DFT results

A neutral P vacancy (4-fold site) in Y2Cu2P3 (space group P-1) (28-atom cell) was studied in DFT (PBEsol), where its DOS within ~0.4 eV of E_F equals 0.229 states/eV per atom. Within DFT (PBEsol), SrCaSbI (space group R3m) is found to have a CBM effective mass of 0.37 m₀. YNiAl4Si2 (space group R-3m) was studied in r2SCAN meta-GGA, where its enthalpy of formation equals -0.50 eV/atom. orthorhombic Rh₃Ni₃Nb₂ (space group Pmmm) was studied in r2SCAN meta-GGA (remark: metallic, and in good metals electrons carry most of the heat), where its B/G equals 2.08, its longitudinal elastic wave velocity (v_l) equals 6.25 km s⁻¹, its transverse sound velocity equals 3.38 km s⁻¹, its Debye velocity equals 3.77 km s⁻¹, its T_Debye equals 474 K and its theoretical minimum κ_L equals 1.3 W/(m K). Within r²SCAN+rVV10 with HSE06 band edges, Cu₃Sn(001) on MgO(100) (remark: this method failed a lab check: a barrier's change between two metals on one substrate) is found to have an electron barrier height of 3.83 eV and a hole barrier height of 2.86 eV. Within r2SCAN meta-GGA, MgTa2Se2S2 (space group Pnnm) (remark: doubtful) is found to have a CBM effective mass of 0.61 m₀. The Fᵢ defect in α-calcium difluoride was studied in HSE06 hybrid DFT (remark: the host may rearrange around F_i(+1); shallow levels aren't counted), where its highest thermodynamically stable charge state equals 1 e. Y3MnO6 (space group Cmc21) (at 300 K) was studied in r²SCAN+U, where its median phonon mean free path for heat conduction equals 35 nm, its κ-weighted median phonon speed equals 3.3 km s⁻¹ and its median lifetime of heat-carrying phonons equals 9.9 ps. Within r²SCAN+rVV10, hexagonal SnCdSSe (space group P6₃mc) is found to have a lattice parameter a of 4.147 Å, a cell parameter along the c axis of 15.66 Å, a ρ of 4.874 g/cm^3 and a mean NN distance of 2.602 Å. Within r2SCAN meta-GGA, T2-Al₂MgC₂ is found to have an EFG V_zz (Mg) of -0.30 ×10²¹ V/m², a η of the EFG at Mg of 0.00, a magnitude of the Mg quadrupole coupling constant of 1.46 MHz, a highest-frequency Mg NQR line of 0.439 MHz, an EFG V_zz (Al) of 2.51 ×10²¹ V/m² and a η of the EFG at Al of 0.00. The Hᵢ defect in cubic ordered GaSb₀.₇₅As₀.₂₅ (space group P-43m) was studied in HSE06 hybrid DFT, where its donor level (+1/0) above E_v equals 0.47 eV and its donor level (+1/0) below E_c equals 0.00 eV. Within r2SCAN meta-GGA, rhombohedral CdLiP (space group R-3m) is found to have a ρ of 4.355 g/cm^3, a mean NN distance of 2.582 Å, a lattice parameter a of 4.323 Å, a cell parameter along the c axis of 21.25 Å and a Cd-site bond length averaged over the 4 nearest neighbours of 2.677 Å.